Ti₂C (space group P3̄m1, No. 164)
functional: r²SCAN
formation energy: -0.70 eV per atom

La₂Sc₄Sn₃O₂ (space group I4/mmm, No. 139)
functional: r²SCAN
mean Bader charge (La): 1.36 e
mean Bader charge (Sc): 1.57 e
mean Bader charge (Sn): -2.02 e
mean Bader charge (O): -1.48 e

Sc₂MgGa (space group Fm3̄m, No. 225)
functional: r²SCAN
remark: metallic, and in good metals electrons carry most of the heat
electronic thermal conductivity by Wiedemann Franz at 300 K: 27 W/(m K)
bulk over shear modulus: 1.65
longitudinal sound speed: 5.73 km/s
transverse sound speed: 3.32 km/s
mean sound speed: 3.68 km/s
Debye temperature: 402 K
minimum lattice thermal conductivity: 0.93 W/(m K)

C₄HN₅ (space group P2₁/c, No. 14)
functional: r2SCAN+rVV10
electron mass (at 10° from the normal to the bc plane): 1.6 m_e
electron mass (along b): 2.7 m_e
electron mass (at 10° from c): 7.4 m_e